Task: estimate the r²SCAN result for Mg4CuO5 [#12].
Answer: shear modulus 112 GPa, Young's modulus 271 GPa, Poisson ratio 0.22, density 4.26 g/cm³, hydrostatic bulk modulus 154 GPa and universal anisotropy index 0.45

Task: estimate the the study of a defect (r2SCAN, against HSE06's band edges) result for Cu_i in alpha-Y2Si2O7 [#2].
Answer: defect's formation energy in mid-gap, under the growth that favours it 1.83 eV and mid-gap cost of interstitial Cu from its element 1.83 eV

Q: What does optB88-vdW give for CdAgCuAuSc4 [#160] (1 + 1 superlattice)?
A: The density of states within about 0.4 eV of the Fermi level is 0.942 states/eV per atom.

Q: What does r²SCAN give for ZnPt2Ni [#65]?
A: The mean Bader basin volume (Ni) is 10.2 Å³, the mean Bader basin volume (Pt) is 17.2 Å³ and the mean Bader basin volume (Zn) is 9.7 Å³.

Q: What does r²SCAN give for Ag6Zn3Al2 [R-3m]?
A: The absorption of a small sphere in water (400 to 700 nm) is 12 μm²/μm³ and the absorption of a small sphere in water (700 to 1350 nm) is 2.0 μm²/μm³.

Q: What does r2SCAN+rVV10 with HSE06 band edges give for monolayer MoSe2 on Co(0001) (remark: this method failed a lab check: a barrier's change between two contacts, against spectra)?
A: The electron barrier is 0.684 eV and the hole barrier is 1.12 eV.

Q: What does r²SCAN give for TlRbS5 [#8]?
A: The lowest optical phonon at the zone centre (negative if imaginary) is 39.97 cm⁻¹, the mean electronic relative permittivity is 4.543 and the long-wavelength refractive index (mean over directions) is 2.131.

Q: What does r2SCAN+rVV10 give for TeP2O6Cl2 [#147]?
A: The energy of formation is -1.70 eV/atom.

Q: What does PET-OMat-S+D3(BJ) (machine-learned potential) give for a sheet of La2SnI2 [P-3m1] (1 layer)?
A: The cleavage energy is 0.23 J/m2.

Q: What does LC-ωPBE give for Bi4Ba3O9 [#155]?
A: The theoretical smallest direct gap is 6.827 eV.

Task: estimate the PET-MAD-S 1.6 (machine-learned potential) result for neutral Vac_Si in TaSiC2 [#115] (32-atom cell, from the pure elements).
Answer: defect formation energy 4.99 eV

Q: What does HSE06 give for IrRuMoO6 [#164] (P-3m1 order with 33% unlike pairs) (remark: not the ground state)?
A: The net moment is 0.23 μB/atom.

Q: What does HSE06+D3(BJ) give for Zr2TaSe2S3Te [Cm]?
A: The energy of formation is -1.37 eV/atom.

Task: estimate the r2SCAN and r2SCAN+rVV10 result for 4H-CdBr2 (remark: signs depend on the cell's orientation).
Answer: ions' part of the Pockels coefficient (r33) 0.05 pm/V, ions' part of the Pockels coefficient (r51) 0.08 pm/V and ions' part of the Pockels coefficient (r13) 0.03 pm/V

Task: estimate the r2SCAN+U result for V12O29 [#2].
Answer: electron mass (along a) 0.88 m_e

Task: estimate the r²SCAN result for ZrScC [#12].
Answer: unscreened plasma energy of free electrons 3.07 eV, least unscreened plasma energy over polarisations 1.76 eV, lowest plasmon 15.46 eV, sunlight absorbed by an opaque piece 53 %, daylight through a 10 nm film 45 % and width of hyperbolic range 0.00 eV

Task: estimate the r²SCAN result for Sb_Se in a sheet of CrSeBr (1 in 12).
Answer: net spin moment of the cell 37 μB and largest spin moment on one atom 3.219 μB

Q: What does r²SCAN give for Rh2Mg2As [#127]?
A: The energy of formation is -0.54 eV/atom.

Q: What does r²SCAN give for Rh6RuCr5 [#71]?
A: The energy of formation is -0.14 eV/atom.

Task: estimate the r²SCAN result for ScSbS2 [#15].
Answer: density of states within about 0.2 eV of the Fermi level 0.144 states/eV per atom

Task: estimate the SG4 result for AuTa5 [#12].
Answer: density of states within about 0.2 eV of the Fermi level 0.802 states/eV per atom

Task: estimate the QSGW result for Cd4TeS3 [R3m].
Answer: least direct gap by QSGW 1.37 eV

Task: estimate the r2SCAN+rVV10 result for GdSiTe3 [R-3].
Answer: energy above hull 2 meV/atom, cohesive energy 4.19 eV/atom, density 5.62 g/cm³ and formation energy with spin-orbit coupling -0.864 eV/atom

In the lab, BaF2 (Fm-3m) shows a zone-centre LO phonon of 326 cm⁻¹ (infrared absorption) and a Debye temperature of 283 K (cubic).
Q: What does r²SCAN give for cubic BaF2 [Fm-3m]?
A: The highest phonon frequency is 341 cm-1, the highest longitudinal phonon frequency at gamma is 341 cm-1, the mean phonon frequency is 181 cm-1, the Debye temperature of the mean phonon frequency is 347 K, the widest phonon gap is 41 cm-1 and the zero point energy is 33.7 meV/atom.

Task: estimate the r2SCAN+U result for Fe2Li3Cl8 [#12].
Answer: energy of formation -1.50 eV/atom

Q: What does r²SCAN give for RhGaSr3O6 [#167]?
A: The rms displacement along one axis at 0 K (Sr) is 0.038 Å, the rms displacement along one axis at 0 K (Ga) is 0.037 Å, the rms displacement along one axis at 0 K (Rh) is 0.029 Å and the rms displacement along one axis at 0 K (O) is 0.058 Å.

Q: What does r²SCAN give for Ga8Pt3La3 [#12]?
A: The electrons per atom (filled shells, La 5d) is 2.2, the band centre from the Fermi level (filled shells, La 5d) is -2.99 eV, the electrons per atom (filled shells, La 4f) is 0.2, the band centre from the Fermi level (filled shells, La 4f) is -1.92 eV, the electrons per atom (filled shells, Pt 5d) is 8.9 and the band centre from the Fermi level (filled shells, Pt 5d) is -3.67 eV.

Q: What does r²SCAN give for the Al5Pd2Sr (103) surface [#71] (top layer Pd, then 2 Al)?
A: The outer atoms move out from slab middle (Pd) is -0.17 Å.

Q: What does r2SCAN+rVV10 give for Ca2Sc2Bi2S [I4/mmm]?
A: The states at Fermi level with spin-orbit coupling is 0.74 per eV per atom.

Task: estimate the r²SCAN result for the 237Np Mössbauer spectrum of Na2NpCl5 [Cmcm].
Answer: isomer shift against NpAl2 (Np) 30 mm/s

Q: What does r²SCAN give for AlGaCa [#12]?
A: The mean Bader charge (Ca) is 1.32 e, the mean Bader charge (Ga) is -1.52 e and the mean Bader charge (Al) is 0.20 e.

Q: What does HSE06 + SOC give for electrons in AlPSe2S2 [P222]?
A: The highest power factor over relaxation time (300 K) is 5.5 ×10¹⁰ W/(m K² s), the highest power factor over relaxation time (600 K) is 14 ×10¹⁰ W/(m K² s) and the highest power factor over relaxation time (900 K) is 17 ×10¹⁰ W/(m K² s).